First-principles data

Calculations on tetragonal gallium orthophosphate (space group I$\bar{4}$, no. 82) with DFT-LDA yield a unit-cell volume of 173.0 Å³ and a number of formula units Z of 2.

With r2SCAN+U, we obtain for triclinic Cu$_{3}$TiF$_{8}$ (space group P1, no. 1) a unit-cell volume (12 atoms) of 153.8 Å³ and a volume per atom of 12.82 Å³.